Simulation summary

* tetragonal VMoNi8 (space group No. 83): HSEsol volume of the unit cell 106.8 Å³, number of formula units Z 1, volume per atom 10.68 Å³